Simulation summary

Calculations on Cu$_3$PSe$_3$S (Cm, No. 8) with r2SCAN yield a cell volume per atom of 19.6 Å³/atom.